We ran r²SCAN on BaIn6 (Cmcm) and found that its cell volume V (28 atoms) is 842.2 Å³.
We ran GGA-PBEsol on GeSi₅ (No. 156) and found that its cell volume V (Z = 1) is 123.2 Å³.
We ran r²SCAN on MnCo₈ (No. 139) and found that its cell volume V (Z = 2) is 200.6 Å³ and its volume per atom is 11.14 Å³.
When Ba(IO3)2·H2O (C2/c) is calculated with HSE06+D3, the cell volume V is 696.0 Å³, the number of formula units Z is 4 and the volume per atom is 14.50 Å³.
When La₂Rh₃Ge (No. 166) is calculated with r²SCAN, the cell volume V (hexagonal axes) is 341.4 Å³, the number of atoms in the cell is 18 and the volume per atom is 18.97 Å³.
When stishovite (SiO2) (P42/mnm) is calculated with LDA, the cell volume V (Z = 2) is 46.59 Å³.
When Hf₁₂Ti₃₅P (No. 38) is calculated with r²SCAN, the cell volume V is 1764 Å³ and the number of formula units Z is 2.
When Y₂GaSb (No. 63) is calculated with r2SCAN+rVV10, the cell volume V is 429.8 Å³ and the number of formula units Z is 4.
When germanium dibromide (GeBr₂) (No. 164) is calculated with rev-vdW-DF2, the cell volume V is 88.17 Å³ and the number of atoms in the cell is 3.
When Cd3H4O5 (P-3m1) is calculated with rev-vdW-DF2, the cell volume V is 129.7 Å³, the number of atoms in the cell is 12 and the volume per atom is 10.81 Å³.
When Ta₃Mo (No. 51) is calculated with PET-OMat-S (machine-learned potential), the cell volume V (Z = 2) is 140.5 Å³.
We ran r²SCAN on ordered ScGa₀.₅Al₂.₅ (No. 107) and found that its cell volume V is 277.3 Å³ and its number of atoms in the cell is 16.
When B2 RhAl (Pm-3m) is calculated with LDA, the cell volume V (2 atoms) is 25.68 Å³.
When Ta₄AlGe (No. 97) is calculated with GGA-PBEsol, the cell volume V (Z = 2) is 199.2 Å³.
When Zn5Se4Te (Imm2) is calculated with GGA-PBEsol, the cell volume V is 469.0 Å³, the number of formula units Z is 2 and the volume per atom is 23.45 Å³.
When Rb₃PaS₈ (No. 121) is calculated with r2SCAN+rVV10, the cell volume V is 697.2 Å³ and the number of formula units Z is 2.
When Cd2HgSSe2 (P3m1) is calculated with Stillinger-Weber (force field), the cell volume V (6 atoms) is 161.1 Å³.
We ran GGA-PBEsol on IrCo₃ (No. 166) and found that its cell volume V (hexagonal axes, 12 atoms) is 139.6 Å³.
When FeCuAsI (No. 14) is calculated with r2SCAN+rVV10, the cell volume V (Z = 20) is 1665 Å³.
We ran r²SCAN on Ca6Nb2S11 (P-3) and found that its cell volume V (19 atoms) is 541.5 Å³.
We ran r²SCAN on CaCe₂PN₅ (No. 140) and found that its cell volume V is 468.4 Å³ and its number of atoms in the cell is 36.
When ordered Cd₀.₂₅Zn₀.₇₅O (No. 115) is calculated with r²SCAN, the cell volume V (8 atoms) is 102.3 Å³.
When Lu₂NAs (No. 156) is calculated with GGA-PBEsol, the cell volume V (Z = 1) is 89.05 Å³ and the volume per atom is 22.26 Å³.
We ran r2SCAN+D3(BJ)+SOC on RhB2 (Pmmn) and found that its cell volume V (6 atoms) is 54.52 Å³.